compound  space group  system  theory  remark  result
ordered MgSn0.5Ge0.5N2  Pmn2_1, no. 31  O-for-N substitution (ON), position 2a, x/a = 0, y/b = 0.67, z/c = 0.64  r2SCAN with HSE06 band edges  -  (0/+) level relative to the valence band maximum 2.70 eV; (0/+) level's depth below the conduction band minimum 0.03 eV
antipolar orthorhombic ZrO2  -  O self-interstitial (O_i)  r2SCAN with HSE06 band edges  further charges may be stable  (2−/0) level relative to the valence band maximum 2.30 eV; (2−/0) level's depth below the conduction band minimum 3.08 eV
orthorhombic CaSiN2  -  C-for-N substitution (CN), multiplicity 8, Wyckoff letter c, fractional position 0.15, 0.72, 0.04  r2SCAN with HSE06 band edges  -  (0/+) level relative to the valence band maximum 1.15 eV; (0/+) level's depth below the conduction band minimum 3.59 eV; (−/0) level relative to the valence band maximum 1.84 eV; (−/0) level's depth below the conduction band minimum 2.90 eV
non-crystalline La–Al–O (20 at.% La, 20 at.% Al and 60 at.% O)  -  Ge-for-La substitution (GeLa), arithmetic mean over sites  DFT (r2SCAN)  the same calculation in HSE06 failed its lab check; a learned potential made the glass  (0/+) level relative to the valence band maximum 2.86 eV; (−/0) level relative to the valence band maximum 1.64 eV; (−/+) level relative to the valence band maximum 2.25 eV
SrAs2O6  P-31m, no. 162  As self-interstitial (As_i)  r2SCAN with HSE06 band edges  -  (3+/5+) level relative to the valence band maximum 1.60 eV; (3+/5+) level's depth below the conduction band minimum 3.99 eV; (+/3+) level relative to the valence band maximum 2.70 eV; (+/3+) level's depth below the conduction band minimum 2.89 eV; (0/+) level relative to the valence band maximum 3.97 eV; (0/+) level's depth below the conduction band minimum 1.62 eV
GaVO4  C2/m  interstitial V  hybrid DFT (HSE06)  -  (+/3+) level relative to the valence band maximum 2.18 eV; (+/3+) level's depth below the conduction band minimum 1.53 eV
AgMoO2(PO4)  P2_1/c, no. 14  Nb-for-Mo substitution (NbMo), on the 4e position, fractional coordinates 0.38, 0.6, 0.13  DD-RSH-CAM  further charges may be stable  (0/+) level relative to the valence band maximum 1.80 eV; (0/+) level's depth below the conduction band minimum 3.02 eV; (−/0) level relative to the valence band maximum 1.88 eV; (−/0) level's depth below the conduction band minimum 2.95 eV
delafossite AgScO2  R-3m, no. 166  H interstitial defect (H_i)  r2SCAN with HSE06 band edges  -  (−/+) level relative to the valence band maximum 2.44 eV; (−/+) level's depth below the conduction band minimum 1.07 eV
BiSc(BO3)2  R-3, no. 148  Pb-for-Bi substitution (PbBi)  hybrid DFT (HSE06)  -  (−/+) level relative to the valence band maximum 1.26 eV; (−/+) level's depth below the conduction band minimum 3.86 eV
α-Al2O3  -  H interstitial defect (H_i)  hybrid DFT (HSE06)  -  (−/+) level relative to the valence band maximum 5.50 eV; (−/+) level's depth below the conduction band minimum 2.60 eV
AgGeSbO5  C2/c  V on Sb's site  DD-RSH-CAM  -  (−/0) level relative to the valence band maximum 1.27 eV; (−/0) level's depth below the conduction band minimum 2.48 eV
ordered Ba0.5Ca0.5Ga2O4  Imm2, no. 44  La-for-Ca substitution (LaCa)  hybrid DFT (HSE06)  -  (0/+) level relative to the valence band maximum 4.89 eV; (0/+) level's depth below the conduction band minimum 0.04 eV
Sr3B2S6  C2/c  Li on Sr's site, site 4e at 0 0.02 0.25  r2SCAN with HSE06 band edges  -  (−/0) level relative to the valence band maximum 0.83 eV; (−/0) level's depth below the conduction band minimum 2.47 eV
non-crystalline Sn–O (33.3 at.% Sn and 66.7 at.% O)  -  Nb-for-Sn substitution (NbSn), arithmetic mean over sites  DFT (r2SCAN)  the same calculation in HSE06 failed its lab check; a learned potential made the glass; only 1 of 6 sites gave a value  (0/+) level relative to the valence band maximum 1.97 eV; (−/0) level relative to the valence band maximum 1.94 eV; (−/+) level relative to the valence band maximum 1.95 eV
alpha-quartz SiO2  P3221  Zr on Si's site next to interstitial H  hybrid DFT (HSE06)  -  (−/+) level relative to the valence band maximum 4.91 eV; (−/+) level's depth below the conduction band minimum 2.87 eV
4H-SiC  -  B-for-C substitution next to a B-for-Si substitution (BC–BSi)  DFT (r2SCAN)  -  (−/0) level relative to the valence band maximum 0.98 eV; (2−/−) level relative to the valence band maximum 1.41 eV
X1-Lu2SiO5  -  P-for-Si substitution (PSi)  DD-RSH-CAM  -  (−/+) level relative to the valence band maximum 6.42 eV; (−/+) level's depth below the conduction band minimum 1.58 eV
corundum-type In2O3  -  H interstitial defect (H_i)  r2SCAN with HSE06 band edges  -  (0/+) level relative to the valence band maximum 2.72 eV; (0/+) level's depth below the conduction band minimum 0.02 eV
BaAg2S2  P-3m1  Sr on Ag's site  hybrid DFT (HSE06)  -  (0/+) level relative to the valence band maximum 1.95 eV; (0/+) level's depth below the conduction band minimum 0.01 eV
ordered AgCd0.5Zn1.5GaS4  P1, no. 1  missing Cd atom (VCd)  hybrid DFT (HSE06)  further charges may be stable  (0/2+) level relative to the valence band maximum 0.45 eV; (0/2+) level's depth below the conduction band minimum 2.21 eV; (2−/0) level relative to the valence band maximum 0.83 eV; (2−/0) level's depth below the conduction band minimum 1.84 eV
C13H11ClCuN3  Cmc2_1, no. 36  Se-for-Cl substitution (SeCl)  r2SCAN+rVV10 with HSE06 band edges  further charges may be stable  (−/0) level relative to the valence band maximum 1.76 eV; (−/0) level's depth below the conduction band minimum 0.71 eV
Ba2LaAg5S6  C2/m, no. 12  antisite Ba on the Ag sublattice (BaAg), 4i site at (0.36, 0, 0.04)  r2SCAN with HSE06 band edges  -  (0/+) level relative to the valence band maximum 2.21 eV; (0/+) level's depth below the conduction band minimum 0.04 eV
ordered Hf0.75Zr0.25O2  P-1, no. 2  Nb-for-Hf substitution (NbHf), 2i site at (0.22, 0.21, 0.98)  r2SCAN with HSE06 band edges  further charges may be stable  (−/0) level relative to the valence band maximum 4.25 eV
ordered Hf0.5Ti0.5O2  P-1, no. 2  vanadium-for-Hf substitution  hybrid DFT (HSE06)  further charges may be stable  (3−/2−) level relative to the valence band maximum 4.10 eV; (3−/2−) level's depth below the conduction band minimum 0.85 eV